Simulation summary

Ba$_2$TiSnO$_6$ (space group #225); HSE06; conventional cell volume (40 atoms): 530.6 Å³